Pd3P2Se6S2 (P-3m1, #164) by r²SCAN+rVV10 -> shear modulus μ 10 GPa, Young's modulus E 25 GPa
V4CAs3 (P63/mmc, #194) by r2SCAN meta-GGA -> shear modulus μ 116 GPa, Young's modulus E 286 GPa
Ti2FeCoIr2Ga2 (P-4m2, #115) by r2SCAN meta-GGA -> shear modulus μ 109 GPa, Young's modulus E 280 GPa, Poisson ratio (ν) 0.29, ρ_calc 11.4 g/cm³, bulk modulus (K) 221 GPa, universal anisotropy index A^U 0.29
Ba2ZrS4 (I4/mmm) by r2SCAN meta-GGA -> shear modulus μ 31 GPa, Young's modulus E 80 GPa
ordered WSe1.5S0.5 (P-6m2, #187) by r²SCAN+rVV10 -> shear modulus μ 39.4 GPa, Young's modulus E 95.2 GPa, Poisson ratio (ν) 0.21, ρ_calc 8.81 g/cm³, bulk modulus (K) 39.7 GPa, universal anisotropy index A^U 4.9
AuC3NH5Cl (P21/m) by r²SCAN+rVV10 -> shear modulus μ 4.8 GPa, Young's modulus E 12.8 GPa, Poisson ratio (ν) 0.34, ρ_calc 3.67 g/cm³, bulk modulus (K) 12.5 GPa, universal anisotropy index A^U 3.8
C2H6N4O4PRb (Fdd2, #43) by r²SCAN+rVV10 -> shear modulus μ 15.0 GPa, Young's modulus E 38.7 GPa, Poisson ratio (ν) 0.29, ρ_calc 2.41 g/cm³, bulk modulus (K) 30.2 GPa, universal anisotropy index A^U 0.71
CuIrO2 (R-3m, #166) by r²SCAN+U -> shear modulus μ 41 GPa, Young's modulus E 115 GPa
Hg3Te2Se (Cc, #9) by r2SCAN meta-GGA -> shear modulus μ 14 GPa, Young's modulus E 37 GPa
TiNbSe4 (C2/m) by r²SCAN+rVV10 -> shear modulus μ 28.6 GPa, Young's modulus E 69.7 GPa, Poisson ratio (ν) 0.22, ρ_calc 5.73 g/cm³, bulk modulus (K) 34.7 GPa, universal anisotropy index A^U 2.7
Y3GeTe2 (Immm, #71) by r²SCAN+rVV10 -> shear modulus μ 42.4 GPa, Young's modulus E 105 GPa, Poisson ratio (ν) 0.24, ρ_calc 5.90 g/cm³, bulk modulus (K) 67.3 GPa, universal anisotropy index A^U 0.93
SmAgIn2 (I4/mmm) by r2SCAN meta-GGA -> shear modulus μ 36 GPa, Young's modulus E 91 GPa
Hf2Sb3Te (Pnnm, #58) by r²SCAN+rVV10 -> shear modulus μ 44 GPa, Young's modulus E 112 GPa
NiC8H12S4 (P-1) by r²SCAN+rVV10 -> shear modulus μ 6.5 GPa, Young's modulus E 16.4 GPa, Poisson ratio (ν) 0.27, ρ_calc 1.81 g/cm³, bulk modulus (K) 11.4 GPa, universal anisotropy index A^U 4.0
Ta3Be2Si (Cmcm, #63) by DFT-LDA -> shear modulus μ 148 GPa, Young's modulus E 363 GPa
MgZrSb (P4/nmm, #129) by r2SCAN meta-GGA -> shear modulus μ 43.2 GPa, Young's modulus E 109 GPa, Poisson ratio (ν) 0.26, ρ_calc 5.64 g/cm³, bulk modulus (K) 74.1 GPa, universal anisotropy index A^U 0.29
ZrTiCoIr (F-43m, #216) by r2SCAN meta-GGA -> shear modulus μ 66.9 GPa, Young's modulus E 179 GPa, Poisson ratio (ν) 0.34, ρ_calc 10.2 g/cm³, bulk modulus (K) 181 GPa, universal anisotropy index A^U 0.00
Au3F8 (P21/c, #14) by r²SCAN+rVV10 -> shear modulus μ 12.8 GPa, Young's modulus E 33.9 GPa, Poisson ratio (ν) 0.33, ρ_calc 8.01 g/cm³, bulk modulus (K) 31.1 GPa, universal anisotropy index A^U 2.0
GaAsO4 (I41md) by r2SCAN meta-GGA -> shear modulus μ 115 GPa, Young's modulus E 292 GPa
Zn24S23 (Pm) by DFT-LDA -> shear modulus μ 36 GPa, Young's modulus E 94 GPa
K2Ca4Si8O21 (P-1, #2) by r2SCAN meta-GGA -> shear modulus μ 41 GPa, Young's modulus E 104 GPa
La3ONS2 (C2/m) by r2SCAN meta-GGA -> shear modulus μ 36.5 GPa, Young's modulus E 93.1 GPa, Poisson ratio (ν) 0.27, ρ_calc 5.24 g/cm³, bulk modulus (K) 62.7 GPa, universal anisotropy index A^U 0.98
TbInGe2O7 (C2) by r2SCAN meta-GGA -> shear modulus μ 44 GPa, Young's modulus E 120 GPa
Ca4BiAs2 (I-42d) by r²SCAN+rVV10 -> shear modulus μ 18.3 GPa, Young's modulus E 48.3 GPa, Poisson ratio (ν) 0.32, ρ_calc 4.53 g/cm³, bulk modulus (K) 45.0 GPa, universal anisotropy index A^U 1.7
Ho5Ni2Bi (I4/mcm, #140) by r2SCAN meta-GGA -> shear modulus μ 23 GPa, Young's modulus E 61 GPa
InCrSbO6 (P42nm) by r²SCAN+U -> shear modulus μ 83.4 GPa, Young's modulus E 221 GPa, Poisson ratio (ν) 0.33, ρ_calc 6.30 g/cm³, bulk modulus (K) 211 GPa, universal anisotropy index A^U 1.8
C4H7N2O3PZn (P212121) by r²SCAN+rVV10 -> shear modulus μ 9.1 GPa, Young's modulus E 23.7 GPa, Poisson ratio (ν) 0.31, ρ_calc 2.14 g/cm³, bulk modulus (K) 19.0 GPa, universal anisotropy index A^U 0.74
CuMnGaS3 (I-42d, #122) by r2SCAN meta-GGA -> shear modulus μ 29 GPa, Young's modulus E 78 GPa
MoFe3Al2 (P-3m1, #164) by r2SCAN meta-GGA -> shear modulus μ 157 GPa, Young's modulus E 384 GPa
La2Rh2Al (Cmce) by r2SCAN meta-GGA -> shear modulus μ 16.9 GPa, Young's modulus E 47.4 GPa, Poisson ratio (ν) 0.40, ρ_calc 7.58 g/cm³, bulk modulus (K) 79.1 GPa, universal anisotropy index A^U 2.1
Hf2Pd2GaSb (I-42d, #122) by r2SCAN meta-GGA -> shear modulus μ 60.0 GPa, Young's modulus E 157 GPa, Poisson ratio (ν) 0.31, ρ_calc 10.5 g/cm³, bulk modulus (K) 137 GPa, universal anisotropy index A^U 0.32
Mg2(BO3)F (Pnma, #62) by r2SCAN meta-GGA -> shear modulus μ 64.6 GPa, Young's modulus E 167 GPa, Poisson ratio (ν) 0.29, ρ_calc 3.09 g/cm³, bulk modulus (K) 130 GPa, universal anisotropy index A^U 0.95